First-principles data

compound	space group	functional	theoretical bandgap energy [eV]
Zn2AlNbN4	I-4, No. 82	r2SCANh	3.81
CoCuAl3	P3m1, No. 156	LAK	0.00